First-principles data

Formula; Symmetry; Case; Theory; Band gap of the bands used, in HSE06 with spin-orbit coupling [eV]
monoclinic In2Te2S; Cc, monoclinic; temperature: 600, bands: hse06, carriers: holes, doping: 19; r²SCAN's bands fitted to HSE06's (with spin-orbit coupling); 1.79